First-principles data

Formula	Space group	Case	Theory	Result
UO3	I41/amd	(001) surface	DFT-r2SCAN	γ_surf 0.56 J/m²
SrBi6V4O20	P-1	-	r2SCAN with the gap of HSE06, with independent particles	thin-film extinction coefficient (k) at λ = 248 nm 0.66; index of refraction of the film at 248 nm 2.84
EuCd2	Imma	-	DFT-r2SCAN	ρλ along the worst axis 32.5 ×10⁻¹⁶ Ω m²
CuGaCr4Se8	F-43m	at a temperature of 300 K	DFT-r2SCAN	κ_lat 10 W/(m K); lattice thermal conductivity without isotope scattering 10 W/(m K); κ_ph with boundary scattering for 100 nm grains 4.8 W/(m K); lattice thermal diffusivity α_L 5.4 mm²/s; volumetric specific heat at constant volume 1.87 MJ/(m³ K); heat-capacity-weighted anharmonic linewidth-to-frequency ratio in percent 0.78